First-principles data

| Crystal | Space group | Functional | Phonon-limited resistivity at 300 K [μΩ cm] |
|---|---|---|---|
| Bi2SrZn | I4/mmm | PBEsol+SOC | 130.0 |
| BiSc2Se | R-3m | r2SCAN | 45.5 |
| CuHfPdPt | Pmmm | r2SCAN | 36.2 |